- ZrAuIn [F-43m]: r2SCAN net moment per formula unit 0.00 μB
- TlTi2P3O12 [R-3c, No. 167]: HSE06 total spin moment per formula unit 0.00 μB
- nickel orthotitanate [Fd-3m, No. 227]: LDA net moment 4.00 μB/formula unit
- In2SiO5 [P-1, No. 2]: r2SCAN net moment 0.00 μB/formula unit